SrY2Zn6 (P6/mmm)
functional: r2SCAN
hyperbolic spectral bandwidth Δ(ħω): 0.00 eV
mean imaginary part of the interband dielectric function from 800 to 2500 nm: 31

LaPdAgZn (R3m)
functional: r2SCAN
hyperbolic spectral bandwidth Δ(ħω): 0.00 eV
mean imaginary part of the interband dielectric function from 800 to 2500 nm: 32

Ti4InBiN2 (P-6m2)
functional: r2SCAN
hyperbolic spectral bandwidth Δ(ħω): 0.00 eV
mean imaginary part of the interband dielectric function from 800 to 2500 nm: 37

Sc5Mg2Pd2In (P4/mbm)
functional: r2SCAN
hyperbolic spectral bandwidth Δ(ħω): 0.00 eV
mean imaginary part of the interband dielectric function from 800 to 2500 nm: 34

TiAg2 (P6/mmm)
functional: r2SCAN
hyperbolic spectral bandwidth Δ(ħω): 0.00 eV
mean imaginary part of the interband dielectric function from 800 to 2500 nm: 32

Ba2IrInN (P4/mmm)
functional: r²SCAN+rVV10
hyperbolic spectral bandwidth Δ(ħω): 0.00 eV
mean imaginary part of the interband dielectric function from 800 to 2500 nm: 36

WPd4Au (Pmmm)
functional: r2SCAN
hyperbolic spectral bandwidth Δ(ħω): 0.00 eV
mean imaginary part of the interband dielectric function from 800 to 2500 nm: 46

Ba2Pt4InSn (P-3m1)
functional: r2SCAN
hyperbolic spectral bandwidth Δ(ħω): 0.29 eV
mean imaginary part of the interband dielectric function from 800 to 2500 nm: 20

CaRhSn (P-62m)
functional: r2SCAN
hyperbolic spectral bandwidth Δ(ħω): 0.00 eV
mean imaginary part of the interband dielectric function from 800 to 2500 nm: 38

TiCuSn (I4/mmm)
functional: r2SCAN
hyperbolic spectral bandwidth Δ(ħω): 0.00 eV
mean imaginary part of the interband dielectric function from 800 to 2500 nm: 26

CaZn5Al2 (Immm)
functional: r2SCAN
hyperbolic spectral bandwidth Δ(ħω): 0.00 eV
mean imaginary part of the interband dielectric function from 800 to 2500 nm: 40

Cu15Zn4In (P4/mmm)
functional: r2SCAN
hyperbolic spectral bandwidth Δ(ħω): 0.00 eV
mean imaginary part of the interband dielectric function from 800 to 2500 nm: 12